Simulation summary

Q: What does r²SCAN give for RhNb6Ta [No. 38]?
A: The ρλ product along the least favorable axis is 8.68 ×10⁻¹⁶ Ω m².

Q: What does r²SCAN+rVV10 give for Ac5RbTe8 [No. 82]?
A: The average Bader charge of Rb is 0.74 e, the average Bader charge of Ac is 1.90 e and the average Bader charge of Te is -1.28 e.